Simulation summary

r2SCAN+U gives CsMo4O28P7 (No. 2) an electron effective mass m_n* (density of states) of 16 m₀, a N_C (300 K) of 1.6e+21 cm⁻³, an energy distance to the next-lowest conduction band with the same spin orientation of 0.00 eV, a hole effective mass of 26 m₀, a DOS effective mass m*_DOS (holes) of 8.4 m₀ and an effective density of states at the valence band edge at 300 K of 6.1e+20 cm⁻³.
r2SCAN+SOC predicts that B2Co7La3 (No. 12) has a magnetic polarization J (spin only) of 0.24 T.